DFT results

VCoSi [F-43m, no. 216] was studied in PBEsol, where its compression modulus equals 209 GPa.
Within r2SCAN+rVV10, RbNbO2S [P4mm, no. 99] is found to have a compression modulus of 72 GPa.
KLi2LaBi2 [P-3m1, no. 164] was studied in r2SCAN, where its compression modulus equals 24 GPa.
Within PBE, KMo4O3N3 [P-4m2, no. 115] is found to have a compression modulus of 211 GPa.